Simulation summary

At the r2SCAN level, Hf3Rh2CuZn3 (#189) shows a V/N of 16 Å³/atom.
According to r2SCAN with HSE06 band edges, cadmium at the silver position in AgIr(SO4)2 (#12) (at the chemical potential limit most favorable to the defect) (remark: further charges may be stable) has a defect formation energy at the valence band maximum (q = +1) of 0.12 eV and a defect formation energy at the valence band maximum (q = 0) of 2.32 eV.